Simulation summary

crystal & symmetry & method & remark & result \\
\hline
RhPt$_2$Ni$_5$ & I4/mmm, no. 139 & HSE06 & another spin order may be lower & magnetic moment 6.64 μB/formula unit \\
YCu$_4$Al$_8$ & I4/mmm, no. 139 & PBE & - & net moment 0.00 μB per formula unit \\
Tl$_3$BrF$_2$ & Cmcm, no. 63 & PBEsol & - & total magnetic moment per formula unit 0.00 μB \\
GdOs3BeB & P63/mmc & r²SCAN & - & net moment 6.55 μB/formula unit \\
YRh$_3$CdIn & P3m1, no. 156 & r²SCAN & - & net moment 0.00 μB per formula unit \\
Cs2CaU2O7 & I4/mmm & r2SCAN+U & - & net magnetic moment 0.00 μB per formula unit \\
Cs2CuHgCl6 & I4/mmm & r2SCAN+U+rVV10 & - & magnetic moment 0.00 μB/formula unit \\
PbTeSe$_3$ & Pnma, no. 62 & r2SCANh & - & total magnetic moment 0.00 μB per formula unit \\
Ti$_3$Cu$_4$Sn$_4$ & I$\bar{4}$2m, no. 121 & r2SCANh & - & total magnetic moment 0.00 μB/formula unit \\
MgVO$_4$H$_2$ & P2$_1$/c, no. 14 & r2SCAN+D3 & - & total magnetic moment per formula unit 1.00 μB \\
NbBe$_4$Al & Cmmm, no. 65 & r²SCAN & - & total magnetic moment 0.00 μB per formula unit \\
LiRh$_2$NbO$_6$ & C2/m, no. 12 & r²SCAN & - & net magnetic moment 0.00 μB per formula unit \\
Mg$_5$V$_3$O$_8$ & R$\bar{3}$m, no. 166 & r2SCAN+U & - & magnetic moment 0.00 μB/formula unit \\
Tl$_2$Cd$_3$Se$_4$ & P$\bar{4}$m2, no. 115 & r2SCAN+rVV10 & - & total spin moment per formula unit 0.00 μB \\
K$_2$HfReO$_6$ & P$\bar{6}$m2, no. 187 & r2SCAN+rVV10 & - & magnetic moment 0.00 μB/formula unit \\
VCl3 & R-3 & r²SCAN & - & total spin moment 2.0 μB/formula unit \\